Simulation summary

orthorhombic HfCo$_5$NiGe$_6$ in Cmm2, orthorhombic | r²SCAN (remark: doubtful: the run may have ended in a false, metastable or unconverged electronic or spin state) | volume of the unit cell (Z = 2): 338.8 Å³
Rb5SbO4F2 in Amm2 | r2SCAN+rVV10 | volume of the unit cell: 533.0 Å³ | number of atoms in the cell: 24 | volume per atom: 22.21 Å³
rhombohedral Ga$_3$Al$_2$As$_4$P in R3m, rhombohedral | PET-OMat-S (machine-learned potential) | volume of the unit cell (hexagonal axes): 693.4 Å³ | number of formula units Z: 3
monoclinic In$_3$Ga$_2$Al$_3$PN$_7$ in Cm, monoclinic | PET-OMat-S (machine-learned potential) | volume of the unit cell (Z = 2): 443.4 Å³ | volume per atom: 13.86 Å³
hexagonal MnAuGa in P6$_3$/mmc, hexagonal | HSE (remark: doubtful) | volume of the unit cell: 101.9 Å³ | number of atoms in the cell: 6
rhombohedral K$_3$AgHf$_3$S$_8$ in R$\bar{3}$m, rhombohedral | r²SCAN | volume of the unit cell (hexagonal axes): 1091 Å³ | number of atoms in the cell: 45 | volume per atom: 24.25 Å³
hexagonal ZrBeGa in P$\bar{6}$m2, hexagonal | GGA-PBEsol | volume of the unit cell (3 atoms): 44.97 Å³
Ni7Cu2 in P-62m | r²SCAN | volume of the unit cell (9 atoms): 97.40 Å³
cubic Mg$_2$Sc$_6$O in Fm$\bar{3}$m, cubic | r²SCAN | volume of the unit cell (36 atoms): 752.7 Å³ | volume per atom: 20.91 Å³
trigonal Mg$_3$BiAs$_2$P in P3m1, trigonal | r2SCAN+rVV10 | volume of the unit cell: 175.6 Å³ | number of formula units Z: 1
orthorhombic IrBe in Cmcm, orthorhombic | GGA-PBE | volume of the unit cell (Z = 4): 88.00 Å³
triclinic NaReN$_3$ in P1, triclinic | GGA-PBEsol | volume of the unit cell: 137.2 Å³ | number of formula units Z: 2
Li3RbS2 in C2/m, no. 12 | GGA-PBEsol | volume of the unit cell: 487.7 Å³ | number of formula units Z: 4
triclinic La$_5$Os$_3$FeO$_{16}$ in P$\bar{1}$, triclinic | PBE+U | volume of the unit cell: 329.5 Å³ | number of atoms in the cell: 25 | volume per atom: 13.18 Å³
orthorhombic SrPtH$_4$ in Immm, orthorhombic | PET-OMat-S (machine-learned potential) | volume of the unit cell (12 atoms): 150.4 Å³ | volume per atom: 12.53 Å³
triclinic CaCu(CO$_3$)$_2$ in P$\bar{1}$, triclinic | r²SCAN | volume of the unit cell (Z = 1): 108.2 Å³ | volume per atom: 10.82 Å³
rhombohedral Na$_2$NiO$_6$ in R$\bar{3}$, rhombohedral | GGA-PBE | volume of the unit cell (hexagonal axes, Z = 3): 298.3 Å³ | volume per atom: 11.05 Å³
orthorhombic Fe$_{14}$AlSn in Cmmm, orthorhombic | CHGNet 0.3.0 (machine-learned potential) | volume of the unit cell: 390.1 Å³ | number of formula units Z: 2 | volume per atom: 12.19 Å³
monoclinic Mg$_3$In$_4$Sn in C2/m, monoclinic | r²SCAN | volume of the unit cell: 403.0 Å³ | number of atoms in the cell: 16 | volume per atom: 25.19 Å³
Bi3ScSe3Te3 in R3m | optPBE-vdW | volume of the unit cell (hexagonal axes): 967.1 Å³ | number of formula units Z: 3
Na6CuF8 in P-6m2 | r²SCAN | volume of the unit cell: 187.8 Å³ | number of atoms in the cell: 15
Fr3NaBrCl3 in Amm2 | mBEEF | volume of the unit cell: 667.1 Å³ | number of atoms in the cell: 16 | volume per atom: 41.70 Å³
trigonal SnSiC$_2$ in P3m1, trigonal | MACE-MPA-0 (machine-learned potential) | volume of the unit cell: 107.6 Å³ | number of formula units Z: 2 | volume per atom: 13.46 Å³
monoclinic Mg$_5$ZnO$_6$ in C2/m, monoclinic | GGA-PBE | volume of the unit cell: 232.4 Å³ | number of atoms in the cell: 24 | volume per atom: 9.683 Å³
cubic YNiSb in F$\bar{4}$3m, cubic | SCAN | volume of the unit cell: 248.5 Å³ | number of formula units Z: 4 | volume per atom: 20.71 Å³
hexagonal HfCuGe in P6$_3$/mmc, hexagonal | r²SCAN | volume of the unit cell: 95.18 Å³ | number of atoms in the cell: 6 | volume per atom: 15.86 Å³
MgHgS2 in C2/m | r²SCAN | volume of the unit cell: 177.3 Å³ | number of formula units Z: 2
monoclinic ScSeF in C2/m, monoclinic | vdW-DF-cx | volume of the unit cell: 213.9 Å³ | number of formula units Z: 4
B1 AgCl | GGA-PBEsol | volume of the unit cell: 162.3 Å³ | number of atoms in the cell: 8 | volume per atom: 20.28 Å³
rock-salt ZnTe | r²SCAN | volume of the unit cell (8 atoms): 187.3 Å³
orthorhombic Sr$_3$Pd$_2$As$_3$ in Cmcm, orthorhombic | GGA-PBEsol | volume of the unit cell: 765.6 Å³ | number of atoms in the cell: 32 | volume per atom: 23.93 Å³
PtReTe4 in P2/m | optB88-vdW | volume of the unit cell (6 atoms): 162.5 Å³